First-principles data

We ran PBEsol+DMFT on Al1 Ru2 Si1 (No. 225) ([110] axis strained uniaxially by -0.5%) and found that its Sommerfeld coefficient γ is 4.244 mJ/(mol K²).
We ran PBEsol+DMFT on Nb1 Pt4 Se8 Te2 (No. 156) (at 2 gigapascals) and found that its Sommerfeld coefficient γ is 17.37 mJ/(mol K²).
We ran PBEsol+DMFT on NiRh3Co4 (P4mm) (-2.25% uniaxial strain along [110]) and found that its Sommerfeld coefficient γ is 83.20 mJ/(mol K²).
We ran PBEsol+DMFT on B2 In1 La2 N2 Ni1 (No. 115) and found that its Sommerfeld coefficient γ is 6.656 mJ/(mol K²).
When Pt2NiGa (P4/mmm) is calculated with PBEsol+DMFT, the Sommerfeld coefficient γ is 17.652 mJ/(mol K²).
We ran PBEsol+DMFT on TiW3 (P4/nmm) and found that its Sommerfeld coefficient γ is 11.804 mJ/(mol K²).
We ran PBEsol+DMFT on Ge2 Hf1 Ni2 (No. 139) and found that its Sommerfeld coefficient γ is 6.160 mJ/(mol K²).
We ran PBEsol+DMFT on Cu1 Ru4 Sb3 Sr2 (No. 115) and found that its Sommerfeld coefficient γ is 23.39 mJ/(mol K²).